{"formula": "Ir3PtGa4", "sg": "P4/mmm", "xc": "HSE", "theoretical band gap [eV]": 0.00}